{"formula": "BSCl", "sg": "P2_1/m", "xc": "HSE06+D3", "volume of the conventional unit cell [Å³]": 119.6, "number of formula units Z": 2}
{"formula": "Mg3ScN3", "sg": "P1", "xc": "r2SCAN meta-GGA", "unit cell volume [Å³]": 754.7, "number of atoms in the cell": 63}
{"formula": "Ta2P2TeSe", "sg": "C2", "xc": "SG4", "cell volume V [Å³]": 215.0, "number of atoms in the cell": 12}
{"formula": "TiTeS", "sg": "P3m1", "xc": "r2SCAN+D4", "volume of the unit cell [Å³]": 145.3, "number of formula units Z": 2, "volume per atom [Å³]": 24.21}
{"formula": "ZrAuAl", "sg": "F-43m", "xc": "r2SCAN meta-GGA", "volume of the conventional unit cell (Z = 4) [Å³]": 249.1, "volume per atom [Å³]": 20.76}
{"formula": "Y2Sc2AlN5", "sg": "C2/m", "xc": "DFT (PBEsol)", "unit cell volume [Å³]": 238.6, "number of atoms in the cell": 20, "volume per atom [Å³]": 11.93}
{"formula": "MnGaSe2I", "sg": "P2/m", "xc": "MS2", "remark": "not the ground state", "conventional cell volume [Å³]": 135.2, "number of formula units Z": 1, "volume per atom [Å³]": 27.03}
{"formula": "Pd6GaSe2", "sg": "I4mm", "xc": "r2SCAN meta-GGA", "unit cell volume [Å³]": 307.1, "number of atoms in the cell": 18}
{"formula": "TiMoN2", "sg": "P-6m2", "xc": "PET-OMat-S (machine-learned potential)", "unit-cell volume [Å³]": 39.70, "number of formula units Z": 1}
{"formula": "Mn2Fe2Co", "sg": "R3m", "xc": "r2SCAN meta-GGA", "unit-cell volume (hexagonal axes, Z = 3) [Å³]": 180.8}
{"formula": "CaV2O6", "sg": "C2/c", "xc": "r2SCAN+U", "volume of the conventional unit cell (36 atoms) [Å³]": 575.6}
{"formula": "CuBiSb2", "sg": "P4/nmm", "xc": "r2SCAN+rVV10", "volume of the conventional unit cell [Å³]": 213.2, "number of formula units Z": 2}
{"formula": "Sr6AgIn", "sg": "I4/mmm", "xc": "r2SCAN meta-GGA", "volume of the unit cell [Å³]": 698.6, "number of atoms in the cell": 16}
{"formula": "K2NaScBi2", "sg": "Ibam", "xc": "r2SCAN+rVV10", "unit cell volume (24 atoms) [Å³]": 857.3}
{"formula": "Ba2Sr2PBr5", "sg": "Immm", "xc": "MACE-MPA-0+D3(BJ) (machine-learned potential)", "unit cell volume [Å³]": 699.4, "number of formula units Z": 2}
{"formula": "Na2NiO2", "sg": "Cmc2_1", "xc": "HSE06+D3", "unit cell volume [Å³]": 221.4, "number of atoms in the cell": 20}
{"formula": "Nb3MoRu2", "sg": "P4/mmm", "xc": "HSE06 hybrid DFT", "cell volume (6 atoms) [Å³]": 95.34}
{"formula": "Sm16AsS15", "sg": "Im-3m", "xc": "r2SCAN meta-GGA", "volume of the conventional unit cell [Å³]": 1470, "number of formula units Z": 2, "volume per atom [Å³]": 22.97}
{"formula": "Sr3Ac2Ge4", "sg": "P2_1/c", "xc": "r2SCAN meta-GGA", "conventional cell volume [Å³]": 559.3, "number of formula units Z": 2}
{"formula": "MgPt3O6", "sg": "Cmmm", "xc": "vdW-DF", "conventional cell volume (20 atoms) [Å³]": 240.0, "volume per atom [Å³]": 12.00}
{"formula": "SrCuZnAl", "sg": "R3m", "xc": "r2SCAN meta-GGA", "volume of the conventional unit cell (hexagonal axes) [Å³]": 265.1, "number of formula units Z": 3}
{"formula": "NiCuTe", "sg": "P4/nmm", "xc": "HSE06 hybrid DFT", "conventional cell volume (6 atoms) [Å³]": 95.84, "volume per atom [Å³]": 15.97}
{"formula": "Ca5YIr2", "sg": "P2/c", "xc": "r2SCAN meta-GGA", "unit cell volume [Å³]": 476.6, "number of atoms in the cell": 16}
{"formula": "fcc Cu", "xc": "r2SCAN meta-GGA", "unit cell volume [Å³]": 45.72, "number of atoms in the cell": 4}
{"formula": "Na6ZnSn2", "sg": "C2/m", "xc": "r2SCAN meta-GGA", "unit cell volume [Å³]": 501.5, "number of formula units Z": 2}
{"formula": "CsHS", "sg": "P2_1/m", "xc": "r2SCAN meta-GGA", "volume of the unit cell (6 atoms) [Å³]": 186.9}
{"formula": "Mg2LaAu2Ga2", "sg": "R-3m", "xc": "r2SCAN meta-GGA", "volume of the conventional unit cell (hexagonal axes) [Å³]": 448.4, "number of atoms in the cell": 21, "volume per atom [Å³]": 21.35}
{"formula": "YPbGe", "sg": "Pm", "xc": "r2SCAN+SOC", "unit cell volume (6 atoms) [Å³]": 149.9}
{"formula": "Ba3AlO", "sg": "Pm-3m", "xc": "r2SCAN+rVV10", "conventional cell volume [Å³]": 161.1, "number of atoms in the cell": 5}
{"formula": "PbB2ZrS5O", "sg": "P1", "xc": "DFT-LDA", "unit-cell volume (10 atoms) [Å³]": 190.4, "volume per atom [Å³]": 19.04}
{"formula": "Nb4VSn2", "sg": "R-3m", "xc": "r2SCAN meta-GGA", "unit cell volume (hexagonal axes, Z = 3) [Å³]": 388.9}
{"formula": "InGaZnO4", "sg": "R3m", "xc": "PET-OMat-S (machine-learned potential)", "conventional cell volume (hexagonal axes, Z = 3) [Å³]": 255.7}